Calculated properties

Ti6Ge2As in No. 189 by r²SCAN -> plasma energy ħω_p 2.22 eV, root mean square (RMS) electron velocity on the Fermi surface 2.98 ×10⁵ m/s, ρλ 30.9 ×10⁻¹⁶ Ω m², minimum plasma frequency 1.60 eV, maximum plasma frequency 3.10 eV, ρ_0λ along the best axis 15.8 ×10⁻¹⁶ Ω m²
zinc hexafluoroarsenate (Zn(AsF6)2) in No. 2 by r2SCAN+rVV10 -> mean Zn on-site force constant 157 N/m, mean As on-site force constant 821 N/m, mean F on-site force constant 195 N/m
SnIn in No. 11 by r²SCAN -> C11 122 GPa, C12 9.7 GPa, C13 7.6 GPa, C22 82.9 GPa, C23 54.8 GPa, C33 75.6 GPa
Ag2CuVTe4 in P-42m by r2SCAN+SOC (remark: The undoped crystal's own electrons and holes change the coefficient by 10 μV/K or more up to 10¹⁸ per cm³ at 600 K and up to 10¹⁹ at 900 K, and the second set's often at heavier doping and lower temperature too. Those values hang on the gap, and on giving electrons and holes the same relaxation time. r2SCAN usually makes a gap too narrow) -> undoped electrical conductivity over relaxation time at room temperature 7e-05 ×10¹⁸ per Ω m s, undoped electrical conductivity over relaxation time at 600 K 0.050 ×10¹⁸ per Ω m s, undoped electrical conductivity over relaxation time at 900 K 0.56 ×10¹⁸ per Ω m s
Zr3CuGa3 in C2/m by r²SCAN -> magnetization 0.044 T, spin polarization P at the Fermi energy -8 %
Y2RuIn8 in P4/mmm by r²SCAN -> C11 129 GPa, C12 37.3 GPa, C13 47.0 GPa, C33 122 GPa, C44 38.6 GPa, C66 35.7 GPa
PtNiNb in No. 28 by PBEsol+DMFT -> maximum long-time d-shell magnetic moment in the paramagnetic phase 0.297 μ_B, largest instantaneous d-shell moment m_inst 1.784 μ_B, quasiparticle mass enhancement factor m*/m_b 1.290
C4H10Cl2FeN2 in No. 15 by r2SCAN+rVV10 and HSE06 -> highest polar LO phonon frequency 3346 cm-1
Ga4Rh2Ca3 in No. 12 by r²SCAN -> reflectance at 450 nm 50 %, reflectance at 550 nm 52 %, reflectance at 633 nm 53 %, reflectance at 650 nm 53 %
CuIrRhTi in No. 47 by r²SCAN -> V/N 14 Å³ per atom
HfO2 in Pca21, Sc on Hf's site next to Y on Hf's site by HSE06 (remark: the host may rearrange around Sc_Hf–Y_Hf(+1); a lower state of Sc_Hf–Y_Hf(+1) may be missing; the host may rearrange around Sc_Hf–Y_Hf(0)) -> E(+/0) - E_VBM 0.60 eV, E_CBM - E(+/0) 5.48 eV
YbMo2Al4 in I4/mmm, (110) surface, ending in Al over 2 Mo by r²SCAN -> electron work function 4.8 eV
Fe12Ti2P7 in No. 174 by r²SCAN -> net spin moment 0.0 μ_B/atom
CdSr2Br6 in No. 162, under an applied pressure of 1.5 GPa by rev-vdW-DF2 -> V/N 32 Å³ per atom
lanthanum diantimonide (LaSb2) in No. 64, neutral missing antimony atom, Wyckoff position 8e at (0.25, 0.37, 0.25), Sb-rich limit by r2SCAN+rVV10 -> formation energy before geometry optimization 1.44 eV
SnPbAuBr7 in P1 by r²SCAN -> frequency of the lowest Γ-point optical mode (negative values denote imaginary frequencies) 25.28 cm-1
PdNiTe6 in No. 148 by r2SCAN+rVV10 -> C11 109 GPa, C12 37.7 GPa, C13 60.3 GPa, C33 102 GPa, C44 21.4 GPa, C14 5.2 GPa
Al2AuNi3Hf2 in No. 156 by r²SCAN -> real part ε_1 of the complex permittivity for 633 nm light 8.5, imaginary part of the dielectric constant at a wavelength of 633 nm 11
BiBrTe on TiNBr by r2SCAN+rVV10 with HSE06 band edges (remark: this method failed a lab check: barrier for holes) -> valence band offset E_v(TiNBr) − E_v(BiBrTe) -1.021 eV
LaTaO4 in P2/c, at 300 K by r²SCAN -> ω at 50% κ_ph accumulation (100 nm grains) 82 cm-1, ω at 90% κ_ph accumulation (100 nm grains) 349 cm-1
Dy2Te5O13 in No. 2 by r2SCAN+rVV10 -> B/G 1.44, longitudinal wave velocity 3.78 km s⁻¹, shear sound velocity 2.27 km s⁻¹, average elastic wave velocity v_m 2.51 km s⁻¹, characteristic Debye temperature Θ 303 K, minimum lattice thermal conductivity 0.76 W m-1 K-1
Al2Ir2Mn2VTa in No. 115 by r²SCAN -> ε″ (interband, 3 eV) 37, ε″ (interband, 5 eV) 9.4
C20H15NS in No. 4 by r2SCAN+rVV10 -> m_e* at 8° from the (100) plane normal 4.5 m_0, electron effective mass along b 7.2 m_0, effective mass of electrons at an angle of 8° to the crystallographic c axis 9.0 m_0
non-crystalline SiN1.333, boron at an interstitial site, site-averaged, E_F at the VBM, referenced to α-rhombohedral B by r²SCAN (remark: the same calculation in HSE06 failed its lab check in oxides; a learned potential made the glass) -> formation energy of the +3 charge state -0.31 eV, formation energy of the +2 charge state 0.16 eV, formation energy of the +1 charge state 0.08 eV